When cubic Ca3SiO [Pm-3m, no. 221] is calculated with r2SCAN, the unit cell volume is 103.6 Å³ and the number of formula units Z is 1.
When orthorhombic Pd3Au [Cmmm, no. 65] is calculated with TM, the volume of the unit cell is 122.4 Å³ and the number of formula units Z is 2.
We ran r2SCAN+rVV10 on triclinic AuPS4 [P-1, no. 2] and found that its volume of the conventional unit cell (Z = 2) is 306.5 Å³ and its volume per atom is 25.54 Å³.
We ran PBEsol on monoclinic Co3Ir2Si5 [C2/m, no. 12] and found that its volume of the unit cell is 236.4 Å³ and its number of atoms in the cell is 20.
When rock-salt YS [Fm-3m] is calculated with r2SCAN+rVV10, the unit cell volume (8 atoms) is 167.1 Å³ and the volume per atom is 20.89 Å³.
We ran GAM on hexagonal LiBC [P-6m2, no. 187] and found that its volume of the unit cell (Z = 1) is 23.22 Å³ and its volume per atom is 7.739 Å³.
We ran Buckingham (force field) on orthorhombic TiO2 [Pnma, no. 62] and found that its volume of the conventional unit cell (12 atoms) is 205.3 Å³.
When hexagonal Cs6AuO2I [P-6m2, no. 187] is calculated with r2SCAN, the cell volume V is 396.3 Å³ and the number of atoms in the cell is 10.
We ran PBEsol on cubic ZrNbMoIr [F-43m, no. 216] and found that its unit cell volume is 266.7 Å³, its number of formula units Z is 4 and its volume per atom is 16.67 Å³.
We ran PBEsol on MnP-type PtGe and found that its unit cell volume is 129.4 Å³ and its number of atoms in the cell is 8.
When orthorhombic AgBaO2 [Cmcm, no. 63] is calculated with r2SCAN+rVV10, the volume of the unit cell is 284.0 Å³ and the number of formula units Z is 4.
We ran PET-MAD-S 1.6 (machine-learned potential) on BaAg2Te2 [Pnma] and found that its unit cell volume (20 atoms) is 605.4 Å³.
When Ag2BiIClF3 [P-1] is calculated with HSE06, the cell volume V is 416.8 Å³ and the number of formula units Z is 2.
We ran PET-OMat-S (machine-learned potential) on monoclinic Ba2N2Br [C2/c, no. 15] and found that its conventional cell volume (Z = 4) is 520.1 Å³ and its volume per atom is 26.01 Å³.
When cubic Al3InAs4 [P-43m, no. 215] is calculated with PET-MAD-S 1.6 (machine-learned potential), the unit cell volume is 193.5 Å³ and the number of formula units Z is 1.
We ran HSE06 on orthorhombic PtAu3 [Pmm2, no. 25] and found that its unit cell volume (4 atoms) is 67.71 Å³ and its volume per atom is 16.93 Å³.